DFT results

According to r2SCAN, monoclinic Yb2YSbO6 [No. 14] has a calculated band gap including spin-orbit coupling of 0.00 eV. According to HSE06, a random substitutional alloy of Sr1.25Ba0.75SiO4 [No. 62] has a calculated band gap including spin-orbit coupling of 6.30 eV and a calculated bowing constant of the band gap of 0.05 eV.